Simulation summary

Mn3Pb (space group P63/mmc, No. 194) / r²SCAN (remark: doubtful) / lowest optical phonon at the zone centre (negative if imaginary): 68.50 cm⁻¹
As2Ga4NSb (space group I-4, No. 82) / BEEF-vdW / lowest optical phonon at the zone centre (negative if imaginary): 75.26 cm⁻¹
Au2Cd3 (space group P-3m1, No. 164) / r²SCAN / lowest optical phonon at the zone centre (negative if imaginary): 53.83 cm⁻¹
Au2IrMg3 (space group P4/mmm, No. 123) / GGA-PBEsol / lowest optical phonon at the zone centre (negative if imaginary): 60.19 cm⁻¹ / resistivity from phonons at 300 K (in the basal plane): 8.413 μΩ cm / resistivity from phonons at 300 K (along c): 6.298 μΩ cm / electron-phonon coupling constant λ: 0.237 / electrons' mean free path at 300 K: 17.59 nm
CuCdZnO3 (space group P-3m1) / SevenNet-l3i5 (machine-learned potential) / lowest optical phonon at the zone centre (negative if imaginary): -127.9 cm⁻¹
AsBaMn (space group P4/nmm, No. 129), at the lattice parameters of BaMnP / SevenNet-0 (machine-learned potential) / lowest optical phonon at the zone centre (negative if imaginary): 55.05 cm⁻¹
Al3Fe3Mn2 (space group Pmmm, No. 47) / MACE-MPA-0 (machine-learned potential) (remark: doubtful: it relaxed to a cell whose proportions differ from the given one's by over 8%) / lowest optical phonon at the zone centre (negative if imaginary): 111.5 cm⁻¹
AlCo3W2 (space group Cmmm, No. 65), under biaxial strain of -1.2% in the (001) plane / GGA-PBEsol / lowest optical phonon at the zone centre (negative if imaginary): 70.45 cm⁻¹